First-principles data

According to rev-vdW-DF2, Cu2N2C2SO (Pm, #6) has a volume of the conventional unit cell (8 atoms) of 125.3 Å³.
At the DFT (LDA) level, LaAg2Sn2 (I4/mmm) shows a volume of the conventional unit cell (10 atoms) of 231.1 Å³ and a volume per atom of 23.11 Å³.
At the LAK level, Sc2AsO (R-3m, #166) shows a volume of the conventional unit cell (hexagonal axes) of 191.2 Å³ and a number of atoms in the cell of 12.
At the DFT-r2SCAN level, Pt3Sb (I4/mmm, #139) shows a volume of the conventional unit cell (16 atoms) of 269.0 Å³ and a volume per atom of 16.81 Å³.
According to DFT-PBEsol, bismuth oxytelluride (I4/mmm, #139) has a volume of the conventional unit cell of 198.7 Å³, a number of atoms in the cell of 10 and a volume per atom of 19.87 Å³.
According to r2SCAN+rVV10, La3BiO6 (R-3, #148) has a volume of the conventional unit cell (hexagonal axes) of 1078 Å³ and a number of formula units Z of 6.
According to DFT-HSE06, CaCo2Ga2 (I4/mmm, #139) has a volume of the conventional unit cell (Z = 2) of 165.7 Å³.
At the r2SCAN+rVV10 level, ZnInSbTe (Cc, #9) shows a volume of the conventional unit cell of 503.2 Å³, a number of atoms in the cell of 16 and a volume per atom of 31.45 Å³.
At the DFT-HSE06 level, RbSrYF6 (P-6, #174) shows a volume of the conventional unit cell (9 atoms) of 132.4 Å³.
According to DFT-r2SCAN, Mg2Sc2MnS6 (C2/m, #12) has a volume of the conventional unit cell (22 atoms) of 426.3 Å³.
According to PBE+D3(BJ), Bi4SSeTe4 (C2/m) has a volume of the conventional unit cell of 623.9 Å³ and a number of atoms in the cell of 20.
According to HISS, ScAgAl (Amm2, #38) has a volume of the conventional unit cell (6 atoms) of 113.9 Å³ and a volume per atom of 18.98 Å³.